{"compound": "YRhCu", "space_group": "Cmcm", "method": "DFT (r2SCAN)", "Y 4d partial density of states at the Fermi level per eV per Y atom": 0.48, "Rh 4d partial density of states at the Fermi level per eV per Rh atom": 0.31, "Cu 3d partial density of states at the Fermi level per eV per Cu atom": 0.12}
{"compound": "Mg2Sc2Pd3Pt9", "space_group": "Cm", "system": "ordering with Cm symmetry, 42% of pairs unlike", "method": "optB88-vdW", "remark": "doubtful: it includes the strain energy of another functional's geometry", "formation energy [eV atom⁻¹]": -0.8}
{"compound": "BeCd6Te7", "space_group": "R3", "method": "PET-OMAD-S (machine-learned potential)", "lowest zone-centre optic mode frequency (negative when imaginary) [cm-1]": 37.49}
{"compound": "iodyl disulfate (S2I2O11)", "space_group": "P21/c", "system": "N-for-O substitution (N_{O}), 4e (0.25, 0.22, 0.81), μ_i from equilibrium with the host's decomposition phases", "method": "r2SCAN+rVV10 with HSE06 band edges", "formation energy with the Fermi level at midgap [eV]": 4.53}
{"compound": "NbPt6Ga", "space_group": "Fm-3m", "method": "r2SCAN with the coupling to phonons", "Sommerfeld constant γ from r2SCAN [mJ/(mol K²)]": 6.17}
{"compound": "Y4Cu3O4S4", "space_group": "I-42m", "method": "DFT (r2SCAN)", "principal component of the electric field gradient at the yttrium site [×10²¹ V/m²]": 6.60, "electric field gradient asymmetry η at the yttrium nucleus": 0.09, "principal component of the electric field gradient at the sulfur site [×10²¹ V/m²]": -5.80, "electric field gradient asymmetry η at the sulfur nucleus": 0.48, "abs(C_Q) for S [MHz]": 9.73, "highest nuclear quadrupole resonance frequency of sulfur [MHz]": 5.05}
{"compound": "calcium titanate (CaTiO3)", "space_group": "Pbcm", "method": "r2SCANh", "electronic part of the relative permittivity (ε_el)": 5.01, "frequency of the softest optical mode at the Brillouin-zone center [cm-1]": 54, "maximum zone-center phonon frequency with LO-TO splitting [cm-1]": 845, "expt.": "CaTiO3 (Pnma): electronic permittivity 6 (square of refractive index)"}
{"compound": "CaGa2As2", "space_group": "R-3m", "system": "Ga vacancy (V_{Ga})", "method": "r2SCAN with HSE06 band edges", "remark": "further charges may be stable", "acceptor ionization energy (0/1-) [eV]": 0.01, "charge-state transition level (0/1-) under the CBM [eV]": 0.39, "charge-state transition level (1-/2-) referenced to the VBM [eV]": 0.02, "charge-state transition level (1-/2-) under the CBM [eV]": 0.37, "charge-state transition level (2-/3-) referenced to the VBM [eV]": 0.05, "charge-state transition level (2-/3-) under the CBM [eV]": 0.34}